| Formula | Symmetry | Case | Theory | Remark | Result |
|---|---|---|---|---|---|
| Nb0.61La0.17Ti0.12Si0.1O2.22 glass | - | - | r2SCAN+rVV10 | a learned potential made the glass | density d 4.60 g/cm^3 |
| EuSr3N2I2 | P3m1, #156 | - | r2SCAN+rVV10 | - | effective mass of conduction electrons within the a–b plane 0.61 m_0; electron effective mass along c 13 m_0 |
| Zr6Co2N | C2/m | - | r2SCAN | - | modulus of rigidity 49 GPa; elastic modulus (E) 130 GPa |
| SnInNaO4 | I-4, #82 | constrained to the NaInGeO4 lattice | LDA | - | computed band gap Eg 1.85 eV |